We ran r2SCAN+rVV10 on triclinic C30H34Co2N4O8 (space group P-1) and found that its layer thickness between outermost nuclei is 8.59 Å, its layer spacing in the crystal is 6.17 Å and its shortest contact between layers is 2.17 Å.
When orthorhombic ordered ZrI1.5Br0.5 (space group Pmn2_1) is calculated with r2SCAN+rVV10, the layer thickness between outermost nuclei is 4.42 Å, the layer strain when freed is 0.0 %, the layer spacing in the crystal is 7.44 Å and the shortest contact between layers is 4.03 Å.
When orthorhombic Sr2P (space group Cmce) is calculated with r2SCAN+rVV10, the layer thickness between outermost nuclei is 3.15 Å, the layer spacing in the crystal is 7.47 Å and the shortest contact between layers is 4.88 Å.
We ran r2SCAN+rVV10 on orthorhombic YSeI (space group Pmmn) and found that its layer thickness between outermost nuclei is 6.66 Å, its layer spacing in the crystal is 8.85 Å and its shortest contact between layers is 4.19 Å.